Calculated properties

Within OFR2, ordered In0.375Ga0.625Sb (space group P3m1) (remark: doubtful: it includes the strain energy of another functional's geometry) is found to have a heat of formation of -0.1 eV per atom.
Within r2SCAN+U, LaUPu2O8 (space group Pmmm) is found to have a heat of formation of -3.7 eV per atom.
Within r2SCAN+rVV10, LiMnO4·3H2O (space group P63mc) is found to have a heat of formation of -1.3 eV per atom.
BaMgNiH4 (space group P2_13) was studied in r²SCAN, where its heat of formation equals -0.5 eV per atom.